- L12 ScRh3 (110)/orthorhombic AlGaN2 (100) [wurtzite (11-20)] junction: r2SCAN+rVV10 minimum atom–atom distance between film and substrate 2.00 Å, interfacial dipole -0.192 eV